## SrRh₃As (space group P4mm)
PBEsol with the coupling to phonons results
Sommerfeld constant γ: 14.46 mJ/(mol K²)

## Hf₂BBi (space group P6₃/mmc)
PBEsol with the coupling to phonons results
Sommerfeld constant γ: 6.08 mJ/(mol K²)

## Ti₂Pd₂Al (space group I4/mmm)
PBEsol with the coupling to phonons results
Sommerfeld constant γ: 10.20 mJ/(mol K²)

## Ni₃CdZn₂ (space group P4/mmm)
PBEsol with the coupling to phonons results
Sommerfeld constant γ: 5.05 mJ/(mol K²)

## L12 MgAg₃ (space group Pm-3m)
PBEsol with the coupling to phonons results
Sommerfeld constant γ: 3.21 mJ/(mol K²)

## Ac2MgTl (space group Fm-3m)
PBEsol with the coupling to phonons results
Sommerfeld constant γ: 14.31 mJ/(mol K²)

## HfPd₅ (space group Cmmm)
PBEsol with the coupling to phonons results
Sommerfeld constant γ: 4.98 mJ/(mol K²)

## Li₅Pd₄ (space group P-3m1)
PBEsol with the coupling to phonons results
Sommerfeld constant γ: 6.76 mJ/(mol K²)

## YIn₃Te₄ (space group Pm-3m)
PBEsol with the coupling to phonons results
Sommerfeld constant γ: 12.63 mJ/(mol K²)

## SbS₂ (space group R-3m)
PBEsol with the coupling to phonons results
Sommerfeld constant γ: 7.63 mJ/(mol K²)

## LaPdIn₂ (space group Cmcm)
PBEsol with the coupling to phonons results
Sommerfeld constant γ: 17.17 mJ/(mol K²)

## antiperovskite Sc₃InB (space group Pm-3m)
PBEsol with the coupling to phonons results
Sommerfeld constant γ: 21.33 mJ/(mol K²)

## Zr₂CN (space group R-3m)
PBEsol with the coupling to phonons results
Sommerfeld constant γ: 3.47 mJ/(mol K²)

## AgCuSe₂ (space group P-4m2)
PBEsol with the coupling to phonons results
Sommerfeld constant γ: 10.19 mJ/(mol K²)

## ZrZnGa₂ (space group P4/mmm)
PBEsol with the coupling to phonons results
Sommerfeld constant γ: 2.72 mJ/(mol K²)

## Au4PbSb3 (space group Imm2)
PBEsol with the coupling to phonons results
Sommerfeld constant γ: 10.61 mJ/(mol K²)